We ran Tersoff (force field) on hexagonal-diamond Ge in P63/mmc and found that its cell volume is 90.50 Å³ and its number of atoms in the cell is 4.

We ran DFT-r2SCAN on HgCdP4 in Pc and found that its cell volume is 278.8 Å³ and its number of formula units Z is 2.

When Ni2 Si2 Ta1 Ti1 in Amm2, No. 38 is calculated with DFT-HSE06, the cell volume is 161.7 Å³ and the number of formula units Z is 2.

We ran r2SCAN+rVV10 on SnTaS3 in Pnma and found that its cell volume is 431.4 Å³ and its number of atoms in the cell is 20.

When Pb1 Si6 Sn1 in R3m, No. 160 is calculated with PET-OMat-S (machine-learned potential), the cell volume (hexagonal axes, 24 atoms) is 582.4 Å³.

We ran DFT-r2SCAN on ordered NaBa₀.₅Sr₀.₅As in P4̄m2, No. 115 and found that its cell volume is 198.1 Å³, its number of atoms in the cell is 6 and its volume per atom is 33.01 Å³.

We ran DFT-r2SCAN on H2 O13 Ti6 in C2/m, No. 12 and found that its cell volume is 508.2 Å³ and its number of formula units Z is 2.

We ran vdW-DF3-opt1 on H1 I1 K2 S1 in P2₁/m, No. 11 and found that its cell volume (10 atoms) is 293.9 Å³.